First-principles data

Q: What does r²SCAN+rVV10 give for YbI<sub>2</sub> (ytterbium(II) iodide) (space group P6<sub>3</sub>mc)?
A: The unit cell volume is 235.3 Å³ and the number of formula units Z is 2.

Q: What does r2SCAN meta-GGA give for Ni<sub>2</sub>RhPtZn<sub>4</sub> (space group I4/mmm)?
A: The unit cell volume (Z = 2) is 201.9 Å³.

Q: What does BEEF-vdW give for Ti<sub>2</sub>SiGe (space group Pmmm)?
A: The unit cell volume is 61.57 Å³ and the number of formula units Z is 1.

Task: estimate the r2SCAN meta-GGA result for TiPdAl (space group P6<sub>3</sub>/mmc).
Answer: unit cell volume 91.38 Å³ and number of formula units Z 2

Task: estimate the PET-OMAD-S (machine-learned potential) result for NbMo<sub>2</sub>Ru (space group Ama2).
Answer: unit cell volume (Z = 4) 248.3 Å³ and volume per atom 15.52 Å³

Q: What does PET-OMat-S (machine-learned potential) give for Hf<sub>2</sub>Nb<sub>3</sub> (space group Fmmm)?
A: The unit cell volume is 395.0 Å³ and the number of atoms in the cell is 20.

Task: estimate the r2SCAN meta-GGA result for Ti<sub>2</sub>N<sub>2</sub>F (space group I4/mmm).
Answer: unit cell volume 105.1 Å³, number of formula units Z 2 and volume per atom 10.51 Å³

Q: What does DFT (PBEsol) give for ScAg<sub>2</sub>BiS<sub>4</sub> (space group P2/m)?
A: The unit cell volume (8 atoms) is 159.7 Å³.

Task: estimate the revPBE+D3 result for Fe<sub>7</sub>C<sub>3</sub> (space group Pnma).
Answer: unit cell volume 351.6 Å³, number of formula units Z 4 and volume per atom 8.790 Å³

Task: estimate the r²SCANh result for Y<sub>9</sub>Sb<sub>7</sub>O<sub>24</sub> (space group R3m).
Answer: unit cell volume (hexagonal axes, Z = 3) 1844 Å³ and volume per atom 15.37 Å³

Task: estimate the DFT (PBEsol) result for CsKAg<sub>2</sub>ZrS<sub>4</sub> (space group P2).
Answer: unit cell volume 242.0 Å³, number of atoms in the cell 9 and volume per atom 26.89 Å³

Task: estimate the PBE+U result for KCr<sub>3</sub>As<sub>5</sub>O<sub>19</sub> (space group Cm).
Answer: unit cell volume 856.2 Å³ and number of formula units Z 2

Q: What does DFT (PBEsol) give for Ge3SiO8 (space group P2/m)?
A: The unit cell volume is 109.1 Å³ and the number of atoms in the cell is 12.

Q: What does r2SCAN meta-GGA give for delafossite AuAlO<sub>2</sub> (space group R-3m)?
A: The unit cell volume (hexagonal axes) is 133.6 Å³ and the number of formula units Z is 3.

Q: What does r²SCAN+rVV10 give for Pt$_4$VMnHf$_2$ (space group #65)?
A: The unit cell volume is 256.6 Å³, the number of formula units Z is 2 and the volume per atom is 16.04 Å³.

Task: estimate the r2SCAN meta-GGA result for SrBi2Po4 (space group R-3m).
Answer: unit cell volume (hexagonal axes, 21 atoms) 816.9 Å³

Task: estimate the r2SCAN meta-GGA result for Cs<sub>6</sub>Sn<sub>43</sub>H<sub>6</sub> (space group R32).
Answer: unit cell volume (hexagonal axes) 5587 Å³, number of formula units Z 3 and volume per atom 33.86 Å³

Q: What does r2SCAN meta-GGA give for Sc3Mg2Ni2 (space group Cmmm)?
A: The unit cell volume (14 atoms) is 272.3 Å³.

Task: estimate the r2SCAN meta-GGA result for CuGaS2 (space group Pmm2).
Answer: unit cell volume 74.24 Å³ and number of atoms in the cell 4

Q: What does MACE-MPA-0+D3(BJ) (machine-learned potential) give for Lu<sub>2</sub>O<sub>2</sub>Se (lutetium oxyselenide) (space group P-3m1)?
A: The unit cell volume is 78.96 Å³ and the number of formula units Z is 1.

Task: estimate the DFT (PBE) result for ordered Na<sub>0.5</sub>Li<sub>0.5</sub>Ge<sub>2</sub>N<sub>3</sub> (space group Cm).
Answer: unit cell volume 290.6 Å³ and number of atoms in the cell 24

Q: What does r2SCAN meta-GGA give for LaGd<sub>4</sub>Y<sub>3</sub>O<sub>8</sub>Te<sub>2</sub>F<sub>4</sub> (space group P4mm)?
A: The unit cell volume is 365.9 Å³ and the number of formula units Z is 1.

Q: What does PBE+D3 give for ZnSnN<sub>2</sub> (zinc tin nitride) (space group P-4m2)?
A: The unit cell volume (4 atoms) is 55.80 Å³.

Task: estimate the r2SCAN meta-GGA result for SrRuF6 (space group P-1).
Answer: unit cell volume (Z = 1) 102.7 Å³

Q: What does r2SCAN meta-GGA give for Li2CuAl3Ge6N12 (space group Pc)?
A: The unit cell volume (Z = 2) is 519.4 Å³.

Q: What does PET-MAD-S 1.6+D3(BJ) (machine-learned potential) give for Al<sub>4</sub>InAs<sub>2</sub>Sb<sub>3</sub> (space group Cm)?
A: The unit cell volume is 548.4 Å³, the number of formula units Z is 2 and the volume per atom is 27.42 Å³.

Q: What does r²SCAN+rVV10 give for Ta3W2 (space group I4/mmm)?
A: The unit cell volume (Z = 2) is 169.1 Å³.

Q: What does DFT (PBEsol) give for PtCu5 (space group P-3m1)?
A: The unit cell volume (6 atoms) is 73.28 Å³ and the volume per atom is 12.21 Å³.

Task: estimate the DFT-LDA result for Al2Se3 (space group P3m1).
Answer: unit cell volume 110.0 Å³ and number of formula units Z 1

Q: What does DFT-LDA give for face-centered cubic cadmium?
A: The unit cell volume is 79.28 Å³ and the number of atoms in the cell is 4.

Q: What does HSEsol give for PtCd<sub>2</sub>Ag<sub>2</sub> (space group Cm)?
A: The unit cell volume is 172.5 Å³ and the number of formula units Z is 2.

Task: estimate the PET-OMat-S (machine-learned potential) result for Sc<sub>2</sub>Ni<sub>2</sub>Ge (space group Immm).
Answer: unit cell volume (Z = 2) 159.1 Å³